Simulation summary

According to PET-OMat-S+D3(BJ) (machine-learned potential), Cu2MgCl4 in C2 has a ΔE relative to the I-42m configuration of -0.478 meV per atom.